| compound | space group | method | calculated band gap [eV] |
|---|---|---|---|
| LuYAl2O6 | P21/m | PBE | 5.77 |
| LiMgBO3 | Cm | r²SCAN | 5.34 |